Simulation summary

1. C4H14N2O6S2Zn (space group C2/c, no. 15): r2SCAN+rVV10 bulk modulus B0 24 GPa